First-principles data

Crystal, Symmetry, Method, Result
La2ScAlO6, P4/mmm, r²SCAN, unit cell volume 121.1 Å³; number of formula units Z 1; volume per atom 12.11 Å³
orthorhombic perovskite strontium stannate, "Pnma, No. 62", r²SCAN, unit cell volume (20 atoms) 265.1 Å³
tetragonal ordered Sn₀.₂₅Si₀.₇₅, "I4̄2d, No. 122", SCAN, unit cell volume 370.6 Å³; number of atoms in the cell 16
triclinic iron(II) molybdate (FeMoO₄), "P1̄, No. 2", r²SCAN, unit cell volume 319.7 Å³; number of atoms in the cell 24